First-principles data

ytterbium oxysulfide (P3̄m1) / PBEsol+U / high-frequency dielectric constant: 5.94 / ε_0 − ε_∞: 8.43 / refraction index: 2.44 / optical anisotropy Δn: 0.044 / optical reflectivity at photon energies below E_g: 0.175 / electronic polarizability: 11.3 Å³ per formula unit
SrSb₂F₁₂ (P1̄) / HSE06 / high-frequency dielectric constant: 2.16 / refraction index: 1.47 / optical anisotropy Δn: 0.022 / optical reflectivity at photon energies below E_g: 0.036 / electronic polarizability: 13.0 Å³ per formula unit
karrooite (magnesium dititanate) / HSE06 / high-frequency dielectric constant: 4.30 / refraction index: 2.07 / optical anisotropy Δn: 0.108 / optical reflectivity at photon energies below E_g: 0.122 / electronic polarizability: 11.3 Å³ per formula unit [experiment: refractive index = 2.19 (at 589 nm, middle principal value)]
double perovskite La₂CoPtO₆ / r2SCAN+U and HSE06 / high-frequency dielectric constant: 5.41 / ε_0 − ε_∞: 13.1 / refraction index: 2.33 / optical anisotropy Δn: 0.024 / optical reflectivity at photon energies below E_g: 0.159 / electronic polarizability: 18.0 Å³ per formula unit
MnTaMoO₆ (P4₂nm) / r2SCAN+U and HSE06 / high-frequency dielectric constant: 6.22 / ε_0 − ε_∞: 54.2 / refraction index: 2.49 / optical anisotropy Δn: 0.101 / optical reflectivity at photon energies below E_g: 0.183 / electronic polarizability: 15.8 Å³ per formula unit
Ba₂FeSbO₆ (Fm3̄m) / r2SCAN+U and HSE06 / high-frequency dielectric constant: 4.65 / ε_0 − ε_∞: 18.6 / refraction index: 2.16 / optical anisotropy Δn: 0.000 / optical reflectivity at photon energies below E_g: 0.134 / electronic polarizability: 17.5 Å³ per formula unit
Ba₃SnO₄ (Pmn2₁) / r2SCAN (remark: has imaginary modes) / high-frequency dielectric constant: 4.57 / refraction index: 2.14 / optical anisotropy Δn: 0.136 / optical reflectivity at photon energies below E_g: 0.132 / electronic polarizability: 21.0 Å³ per formula unit / highest polar LO phonon frequency: 558 1/cm
wurtzite-derived Zn₃WN₄ / r2SCAN / high-frequency dielectric constant: 6.34 / ε_0 − ε_∞: 5.98 / refraction index: 2.52 / optical anisotropy Δn: 0.094 / optical reflectivity at photon energies below E_g: 0.186 / electronic polarizability: 14.9 Å³ per formula unit